Simulation summary

r²SCAN with HSE06 band edges predicts that Bi-site Pb in tetragonal beta-bismuth trioxide (under the most favorable growth conditions for the defect) has a defect formation energy with EF halfway between the VBM and CBM of 0.80 eV.